Calculated properties

Formula	Symmetry	Functional	Remark	Net moment per formula unit [μB]
cubic Y₃GaO₆	Ia3̄	r²SCAN	-	0.00
monoclinic NaAgF₄	C2/m	r²SCAN	-	0.00
monoclinic VBSeS₃	C2/m	r²SCAN+rVV10	the magnetic order is undecided	0.00
orthorhombic Cd₂ZnS₃	Imm2	r²SCAN+rVV10	-	0.00
PdCrO₂ delafossite	-	r²SCAN	-	0.00
trigonal EuMn₂Bi₂	P3̄m1	SOGGA	not the ground state	15.32
monoclinic CuMn₂O₄H	C2/m	r²SCAN	-	0.00
rhombohedral YBiThTe₂	R3m	r²SCAN+D4	-	0.00
tetragonal Zr₅Al₁₃Ge₂	I4̄	r²SCAN	-	0.00
monoclinic BiMnO₂Cl	Cm	r²SCAN+rVV10	-	0.00
rhombohedral dithallium trioxide	R3̄	r²SCAN	-	0.00
Sm3(BO3)S3	P-1	r²SCAN	4f moments left out	0.00
PaHO2	P63/mmc	r²SCAN	-	0.00
monoclinic SrTa₂V₂O₁₁	Cc	r²SCAN	-	0.00
Hf2Mn4Si3	Amm2	r²SCAN	the magnetic order is undecided	11.05
monoclinic FeCo₆Ga₃	P2₁/m	HSE06	-	12.36
ZrRuO4	P-1	r²SCAN	-	0.07
tetragonal Pb₂HfMnO₆	P4mm	PBE+U	another spin order may be lower	3.05
rhombohedral MoSn₃As₆	R3̄m	r²SCAN+rVV10	-	0.00
WC-type tantalum monoarsenide	-	r²SCAN	-	0.00
rhombohedral NaCo₂RuO₆	R3̄	r²SCAN+rVV10	-	0.00
monoclinic copper thiochromite	C2/m	LDA	not the ground state	1.85
rhombohedral Li₃CoO	R3̄m	r²SCAN-L	another spin order may be lower	2.00
hexagonal MgMoB₄	P6/mmm	r²SCAN	-	0.00